At the r2SCAN + SOC level, Mn3FePd12 intermetallic in P4/mmm shows a spin magnetization of 0.96 T.
At the r2SCAN + SOC level, VF3 (vanadium fluoride) in C2/c shows a spin magnetization of 0.46 T.
At the r2SCAN + SOC level, Sc6Fe2Co intermetallic in Immm shows a spin magnetization of 0.23 T.
At the r2SCAN + SOC level, NiPd14Zn intermetallic in Amm2 shows a spin magnetization of 0.26 T.
According to r2SCAN + SOC, Mn3Ni9Ga4 intermetallic in P4/mmm has a spin magnetization of 0.94 T.
According to r2SCAN + SOC, VMn4Al3 intermetallic in P4/mmm has a spin magnetization of 1.14 T.
According to r2SCAN + SOC, NiPd6Cu in C2/m has a spin magnetization of 0.26 T.
According to r2SCAN + SOC, Pt2NiAl intermetallic in I4/mmm has a spin magnetization of 0.20 T.
At the r2SCAN + SOC level, SrMnFeP2 (strontium manganese iron phosphide) in I-4m2 shows a spin magnetization of 0.12 T.
At the r2SCAN + SOC level, ZrCo4Ag intermetallic in F-43m shows a spin magnetization of 0.85 T.
At the r2SCAN + SOC level, MoFe14Ge (molybdenum iron germanide) in Cmmm shows a spin magnetization of 2.12 T.
At the r2SCAN + SOC level, ScNiRhPd in Pmmm shows a spin magnetization of 0.21 T.
At the r2SCAN + SOC level, Mn3Co3Si2 (manganese cobalt silicide) in R3m shows a spin magnetization of 1.04 T.
According to r2SCAN + SOC, Hf2Co3Ru in R-3m has a spin magnetization of 0.57 T.
At the r2SCAN + SOC level, Li3MnO4 (lithium manganese oxide) in Pmn2_1 shows a spin magnetization of 0.28 T.
At the r2SCAN + SOC level, Rb2CuCrS4 (rubidium copper chromium sulfide) in Fddd shows a spin magnetization of 0.06 T.